Computed values

Calculations on TiCu2 (Cmcm) with r²SCAN yield a partial DOS of Ti 3d states at EF per eV and Ti atom of 0.61 and a partial DOS of Cu 3d states at EF per eV and Cu atom of 0.050. With r2SCAN+rVV10, we obtain for MnSn2SbS5 (Cmc21) a partial DOS of Mn 3d states at EF per eV and Mn atom of 0.22, a partial DOS of Sn 5s states at EF per eV and Sn atom of 0.056, a partial DOS of Sn 5p states at EF per eV and Sn atom of 0.032, a partial DOS of Sb 5s states at EF per eV and Sb atom of 0.040, a partial DOS of Sb 5p states at EF per eV and Sb atom of 0.024 and a partial DOS of S 3p states at EF per eV and S atom of 0.13. With r²SCAN, we obtain for MgSc6S8 (Fm-3m) a partial DOS of Sc 3d states at EF per eV and Sc atom of 0.64 and a partial DOS of S 3p states at EF per eV and S atom of 0.049. Calculations on FeCoPd3 (P21/m) with r²SCAN yield a partial DOS of Fe 3d states at EF per eV and Fe atom of 0.59, a partial DOS of Co 3d states at EF per eV and Co atom of 0.87 and a partial DOS of Pd 4d states at EF per eV and Pd atom of 0.30. Calculations on La3IrIn3Sn2 (P-62m) with r²SCAN yield a partial DOS of La 5d states at EF per eV and La atom of 0.47, a partial DOS of La 4f states at EF per eV and La atom of 0.046, a partial DOS of Ir 5d states at EF per eV and Ir atom of 0.15, a partial DOS of In 5s states at EF per eV and In atom of 0.013, a partial DOS of In 5p states at EF per eV and In atom of 0.12 and a partial DOS of Sn 5s states at EF per eV and Sn atom of 0.009. With r2SCAN+rVV10, we obtain for CsPa2S5 (Immm) a partial DOS of Pa 6d states at EF per eV and Pa atom of 0.073, a partial DOS of Pa 5f states at EF per eV and Pa atom of 0.97 and a partial DOS of S 3p states at EF per eV and S atom of 0.022. With r²SCAN, we obtain for La3Ni4Zn7 (C2/m) a partial DOS of La 5d states at EF per eV and La atom of 0.95, a partial DOS of La 4f states at EF per eV and La atom of 0.11, a partial DOS of Ni 3d states at EF per eV and Ni atom of 0.46 and a partial DOS of Zn 3d states at EF per eV and Zn atom of 0.009. With r²SCAN, we obtain for Sc5Sn3Si (P63/mcm) a partial DOS of Sc 3d states at EF per eV and Sc atom of 0.71, a partial DOS of Sn 5s states at EF per eV and Sn atom of 0.007, a partial DOS of Sn 5p states at EF per eV and Sn atom of 0.26 and a partial DOS of Si 3p states at EF per eV and Si atom of 0.25. With r²SCAN, we obtain for ordered YPd2Ga0.5Al1.5 (P-4m2) a partial DOS of Y 4d states at EF per eV and Y atom of 1.00, a partial DOS of Pd 4d states at EF per eV and Pd atom of 0.26, a partial DOS of Ga 4s states at EF per eV and Ga atom of 0.034, a partial DOS of Ga 4p states at EF per eV and Ga atom of 0.55 and a partial DOS of Al 3p states at EF per eV and Al atom of 0.58. Calculations on SrNi2Rh3 (P6/mmm) with r²SCAN yield a partial DOS of Sr 4d states at EF per eV and Sr atom of 0.19, a partial DOS of Ni 3d states at EF per eV and Ni atom of 1.12 and a partial DOS of Rh 4d states at EF per eV and Rh atom of 1.10. With r²SCAN, we obtain for GdScGeH (I4/mmm) a partial DOS of Gd 5d states at EF per eV and Gd atom of 0.20, a partial DOS of Gd 4f states at EF per eV and Gd atom of 0.028, a partial DOS of Sc 3d states at EF per eV and Sc atom of 0.64, a partial DOS of Ge 4s states at EF per eV and Ge atom of 0.006, a partial DOS of Ge 4p states at EF per eV and Ge atom of 0.19 and a partial DOS of H 1s states at EF per eV and H atom of 0.021. With r²SCAN, we obtain for Pd3Sn2P (Cmc21) a partial DOS of Pd 4d states at EF per eV and Pd atom of 0.20, a partial DOS of Sn 5s states at EF per eV and Sn atom of 0.097, a partial DOS of Sn 5p states at EF per eV and Sn atom of 0.27 and a partial DOS of P 3p states at EF per eV and P atom of 0.33. With r²SCAN, we obtain for Sc3Ru2Sn (P4/mmm) a partial DOS of Sc 3d states at EF per eV and Sc atom of 0.27, a partial DOS of Ru 4d states at EF per eV and Ru atom of 0.30, a partial DOS of Sn 5s states at EF per eV and Sn atom of 0.020 and a partial DOS of Sn 5p states at EF per eV and Sn atom of 0.21. With r²SCAN, we obtain for Sc6AgZn5 (Cmmm) a partial DOS of Sc 3d states at EF per eV and Sc atom of 1.11, a partial DOS of Ag 4d states at EF per eV and Ag atom of 0.077 and a partial DOS of Zn 3d states at EF per eV and Zn atom of 0.018. Calculations on HfNiPdZn (F-43m) with r²SCAN yield a partial DOS of Hf 5d states at EF per eV and Hf atom of 0.80, a partial DOS of Ni 3d states at EF per eV and Ni atom of 0.57, a partial DOS of Pd 4d states at EF per eV and Pd atom of 0.22 and a partial DOS of Zn 3d states at EF per eV and Zn atom of 0.009. Calculations on Ti4Cu2Ga5 (P2/m) with r²SCAN yield a partial DOS of Ti 3d states at EF per eV and Ti atom of 1.17, a partial DOS of Cu 3d states at EF per eV and Cu atom of 0.15, a partial DOS of Ga 4s states at EF per eV and Ga atom of 0.019 and a partial DOS of Ga 4p states at EF per eV and Ga atom of 0.20. With r²SCAN, we obtain for Y2PdAu3Al4 (P-4m2) a partial DOS of Y 4d states at EF per eV and Y atom of 0.86, a partial DOS of Pd 4d states at EF per eV and Pd atom of 0.25, a partial DOS of Au 5d states at EF per eV and Au atom of 0.097 and a partial DOS of Al 3p states at EF per eV and Al atom of 0.40. With r2SCAN+U, we obtain for Ag2NiRhF8 (P2/m) a partial DOS of Ag 4d states at EF per eV and Ag atom of 0.56, a partial DOS of Ni 3d states at EF per eV and Ni atom of 0.087, a partial DOS of Rh 4d states at EF per eV and Rh atom of 0.31 and a partial DOS of F 2p states at EF per eV and F atom of 0.087. Calculations on ordered Ta0.8Nb0.2Rh (P4/mmm) with r²SCAN yield a partial DOS of Ta 5d states at EF per eV and Ta atom of 0.88, a partial DOS of Nb 4d states at EF per eV and Nb atom of 0.89 and a partial DOS of Rh 4d states at EF per eV and Rh atom of 0.37. Calculations on Ti5RhSb2 (I4/mcm) with r²SCAN yield a partial DOS of Ti 3d states at EF per eV and Ti atom of 1.34, a partial DOS of Rh 4d states at EF per eV and Rh atom of 0.67, a partial DOS of Sb 5s states at EF per eV and Sb atom of 0.010 and a partial DOS of Sb 5p states at EF per eV and Sb atom of 0.081. Calculations on ScNiZn3 (Pm-3m) with r²SCAN yield a partial DOS of Sc 3d states at EF per eV and Sc atom of 1.26, a partial DOS of Ni 3d states at EF per eV and Ni atom of 0.44 and a partial DOS of Zn 3d states at EF per eV and Zn atom of 0.014. With r²SCAN, we obtain for Rb2YTe3O12 (R-3m) a partial DOS of Y 4d states at EF per eV and Y atom of 0.078, a partial DOS of Te 5s states at EF per eV and Te atom of 0.001, a partial DOS of Te 5p states at EF per eV and Te atom of 0.005 and a partial DOS of O 2p states at EF per eV and O atom of 0.48. Calculations on ScCu4Zn (F-43m) with r²SCAN yield a partial DOS of Sc 3d states at EF per eV and Sc atom of 0.78, a partial DOS of Cu 3d states at EF per eV and Cu atom of 0.11 and a partial DOS of Zn 3d states at EF per eV and Zn atom of 0.005. Calculations on SrCu6Ge2 (P4/mmm) with r²SCAN yield a partial DOS of Sr 4d states at EF per eV and Sr atom of 0.31, a partial DOS of Cu 3d states at EF per eV and Cu atom of 0.11, a partial DOS of Ge 4s states at EF per eV and Ge atom of 0.046 and a partial DOS of Ge 4p states at EF per eV and Ge atom of 0.39.